Computed values

formula; space group; system; method; isomer shift against Ru metal (Ru) [mm/s]; quadrupole coupling (Ru) [mm/s]; field gradient Vzz (Ru) [×10²¹ V/m²]; field gradient's asymmetry (Ru)
MgFe2RuC; P4/mmm; 99Ru Mössbauer spectrum; r²SCAN; -0.32; -0.77; -9.98; 0.29
CrRuIr2; Pmm2; 99Ru Mössbauer spectrum; r²SCAN; -0.06; 0.18; 2.28; 0.54
Cr3RuRh6; P21/m; Mössbauer signal from 99Ru nuclei; r²SCAN; 0.00; 0.08; 0.98; 0.73
LaRuSb3; Pbcm; Mössbauer signal from 99Ru nuclei; r2SCAN+rVV10; -0.63; 0.16; 2.08; 0.64